| formula | symmetry | functional | result |
|---|---|---|---|
| thortveitite-type Cr2O7P2 | - | r2SCAN+U | cell volume 258.3 Å³; number of atoms in the cell 22 |
| LuLi5 | C2/m | PBEsol | cell volume 253.3 Å³; number of formula units Z 2 |
| Ni3Sb4Sm3 | I-43d | r²SCAN | cell volume 874.0 Å³; number of formula units Z 4; volume per atom 21.85 Å³ |
| Hg2S2Te3Zn3 | Imm2 | HISS | cell volume 538.9 Å³; number of atoms in the cell 20 |